With r2SCAN, from the optical spectrum, we obtain for rhombohedral Ca2 I1 Pd1 Si1 (space group #160) (wavelength: 633, thickness: 10) a free-carrier plasma frequency ω_p of 3.34 eV.
Calculations on Hg2SeCl2 (space group I-4m2) with DFT (r2SCAN) yield a magnetization M of 0.00 μB per atom.